Q: What does DFT (r2SCAN) give for KSnAs (P63mc)?
A: The ordinary index of refraction n_o (E ⊥ c) is 3.164 and the index of refraction for c-polarized light is 2.493.

Q: What does r2SCAN+rVV10 give for RbV5Te8 (C2/m)?
A: The V-projected spin moment magnitude from a calculation with spin-orbit coupling is 2.08 μ_B, the Te-projected spin moment magnitude from a calculation with spin-orbit coupling is 0.14 μ_B and the net spin magnetic moment including spin–orbit interaction is 10.24 μB per formula unit.

Q: What does r2SCAN with HSE06 band edges give for the point defect V_P in chalcopyrite CdGeP2 (I-42d) (in the growth environment that most promotes this defect)?
A: The charge-state +3 formation energy (E_F at the VB maximum) is 1.51 eV, the charge-state +2 formation energy (E_F at the VB maximum) is 1.42 eV, the charge-state +1 formation energy (E_F at the VB maximum) is 1.23 eV, the charge-state 0 formation energy (E_F at the VB maximum) is 1.72 eV, the charge-state -1 formation energy (E_F at the VB maximum) is 2.43 eV and the charge-state -2 formation energy (E_F at the VB maximum) is 4.16 eV.

Q: What does DFT (r2SCAN) give for Os2B3 (P63/mmc)?
A: The CIE L* is 68, the CIE a* is -1, the b* (CIELAB color) is -6 and the chroma in the CIE L*a*b* colour space is 6.

Task: estimate the r2SCAN with HSE06 band edges result for Dy vacancy in DyPtSb (F-43m) (in the growth that favours it most).
Answer: formation energy with the Fermi level at midgap 1.21 eV

Q: What does r2SCAN+rVV10 give for C10H8F6N8O (Cc)?
A: The average partial charge on carbon by Bader partitioning is 1.12 e, the average partial charge on hydrogen by Bader partitioning is 0.30 e, the average partial charge on oxygen by Bader partitioning is -1.24 e, the average partial charge on nitrogen by Bader partitioning is -1.05 e and the average partial charge on fluorine by Bader partitioning is -0.67 e.

Q: What does DFT (r2SCAN) give for LiAg4F5 (I4)?
A: The valence-band hole effective mass within the ab plane is 2.5 m_e and the hole effective mass along the c axis is 34 m_e.

Task: estimate the DFT (r2SCAN) result for Cu6Sn5 (C2/c).
Answer: vibrational contribution to the free energy at 50 K 22 meV atom⁻¹, vibrational contribution to the free energy at 100 K 17 meV atom⁻¹, vibrational contribution to the free energy at 200 K -8 meV atom⁻¹, vibrational contribution to the free energy at 298 K -44 meV atom⁻¹, vibrational contribution to the free energy at 600 K -198 meV atom⁻¹ and vibrational contribution to the free energy at 1000 K -463 meV atom⁻¹

Task: estimate the MS-B86bl result for NaAg2AlF6 (R-3).
Answer: computed lowest direct band-gap energy E_dir 2.819 eV

Q: What does DFT (r2SCAN) give for ScPd6Cu (Fm-3m)?
A: The imaginary part of the interband dielectric function at 3 eV is 10 and the imaginary part of the interband dielectric function at 5 eV is 7.2.

Task: estimate the r2SCAN+U result for MgCrBO4 (Pnma) (T = 600 K).
Answer: median speed of heat-carrying phonons along the highest-κ direction 4.1 km/s and median lifetime of heat-carrying phonons along the direction of highest thermal conductivity 3.8 ps

Q: What does DFT (r2SCAN) give for the (001) surface of Ba3Y2Cu2PtO10 (C2/m) (ending in half a plane of O over Cu and, on the other side, ending in half a plane of O over O)?
A: The surface energy γ̄ (mean of top and bottom surfaces) is 1.09 J/m2, the occupied surface-state level above the bulk VBM is 0.46 eV, the unoccupied surface-state depth (E_c − E_ss) is 0.55 eV and the isotropic part of the mean tensile surface stress is 0.1 N/m.

Task: estimate the rev-vdW-DF2 result for orthorhombic Ca2Ge.
Answer: computed smallest direct gap 0.28 eV

Task: estimate the r2SCAN with HSE06 band edges result for interstitial S in NaErS2 (R-3m) (remark: 4f levels left out).
Answer: (1+/2+) charge transition level above the VBM 0.30 eV, (1+/2+) charge transition level below the CBM 2.95 eV, (0/1+) charge transition level above the VBM 0.55 eV, (0/1+) charge transition level below the CBM 2.71 eV, (2-/0) charge transition level above the VBM 3.07 eV and (2-/0) charge transition level below the CBM 0.18 eV

Task: estimate the DFT (r2SCAN) result for Mg2ZnO3 (P-3m1) (remark: without LO-TO splitting).
Answer: highest Γ-point phonon frequency 635 cm⁻¹

Q: What does r2SCAN+U+rVV10 give for In3TiBr6 (P21/c)?
A: The E_above_hull is 23 meV atom⁻¹ and the theoretical density is 4.61 g/cm3.

Q: What does r2SCAN+rVV10 give for a (01-12)-oriented surface of A7 Sb?
A: The workfunction is 4.26 eV.
In the lab, Sb (rhombohedral, R-3m) shows a work function of 4.6 eV.

Task: estimate the r2SCAN+rVV10 result for Ba2ZnSb2 (Ibam) (T = 300 K).
Answer: lattice thermal conductivity along the a axis within a single 100 nm grain 1.2 W/(m·K), phonon thermal conductivity in the b direction inside one 100 nm grain 0.98 W/(m·K) and c-axis κ_ph within one 100 nm crystallite 1.5 W/(m·K)

Q: What does DFT (r2SCAN) give for weberite-type Y3TaO7 (C2221)?
A: The elastic stiffness C11 is 181 GPa, the elastic stiffness C12 is 76.5 GPa, the elastic stiffness C13 is 109 GPa, the elastic stiffness C22 is 296 GPa, the elastic stiffness C23 is 110 GPa and the elastic stiffness C33 is 320 GPa.

Task: estimate the r2SCAN+U+rVV10 result for RbVSbI6 (P312).
Answer: E_above_hull 54 meV atom⁻¹, theoretical density 4.34 g/cm3 and DFT+SOC formation energy -0.748 eV/atom

Q: What does DFT (r2SCAN) give for the (001) surface of Ti4VIn3 (P4/mmm) (ending in In over Ti, In, Ti and In)?
A: The workfunction is 3.69 eV.

Q: What does DFT (r2SCAN) give for SrCa2Sc6O12 (P-3)?
A: The bulk modulus is 159 GPa.

Q: What does CAM-B3LYP give for chalcopyrite CuBSe2 (I-42d)?
A: The computed lowest direct band-gap energy E_dir is 5.308 eV.

Q: What does DFT (r2SCAN) give for Ba3(AsO4)2 (R-3m) (remark: without LO-TO splitting)?
A: The highest Γ-point phonon frequency is 836 cm⁻¹.

Task: estimate the an independent-particle absorption spectrum (r2SCAN, shifted to HSE06's gap) result for La3Ge6N11 (P4bm) (gap: HSE06, wavelength: 589, thickness: 500).
Answer: computed absorption onset relative to the band gap 0.26 eV, n(589 nm) 2.34 and birefringence value (Δn) at λ = 589 nm 0.045

Q: What does DFT (r2SCAN) give for Ba3CaSn3 (Cmcm)?
A: The Ba 5d partial density of states at the Fermi level per eV per Ba atom is 0.10, the Ca 3d partial density of states at the Fermi level per eV per Ca atom is 0.10, the Sn 5s partial density of states at the Fermi level per eV per Sn atom is 0.008 and the Sn 5p partial density of states at the Fermi level per eV per Sn atom is 0.098.

Task: estimate the DFT (r2SCAN) result for AgZn2Al (R-3m).
Answer: ρλ along the worst axis 11.3 ×10⁻¹⁶ Ω m²

Q: What does DFT (r2SCAN) give for TaB (Cmcm)?
A: The Ta 5d orbital occupancy per atom is 3.9, the occupied Ta 5d band center relative to the Fermi level is -3.53 eV, the B 2p orbital occupancy per atom is 2.5 and the occupied B 2p band center relative to the Fermi level is -4.96 eV.

Task: estimate the DFT (r2SCAN) result for Ca2Mn2O2SeS (Cm).
Answer: single-axis rms displacement u_rms (Ca, 298 K) 0.097 Å, single-axis rms displacement u_rms (Mn, 298 K) 0.105 Å, single-axis rms displacement u_rms (O, 298 K) 0.097 Å, single-axis rms displacement u_rms (Se, 298 K) 0.097 Å and single-axis rms displacement u_rms (S, 298 K) 0.098 Å

Task: estimate the DFT (r2SCAN) result for Hf2MnRh (P4/mmm).
Answer: average partial charge on hafnium by Bader partitioning 1.40 e, average partial charge on manganese by Bader partitioning -0.92 e and average partial charge on rhodium by Bader partitioning -1.88 e

Q: What does DFT (r2SCAN) give for Sr2IrPd3Sb4 (P-4m2)?
A: The Sr 4d partial density of states at the Fermi level per eV per Sr atom is 0.40, the Ir 5d partial density of states at the Fermi level per eV per Ir atom is 1.17, the Pd 4d partial density of states at the Fermi level per eV per Pd atom is 0.28, the Sb 5s partial density of states at the Fermi level per eV per Sb atom is 0.058 and the Sb 5p partial density of states at the Fermi level per eV per Sb atom is 0.46.

Q: What does DFT (r2SCAN) give for a (1 0 0)-oriented surface of La2MnAgAs2O2 (P-4m2) (LaAgAsO termination above LaMnAsO)?
A: The workfunction is 3.45 eV.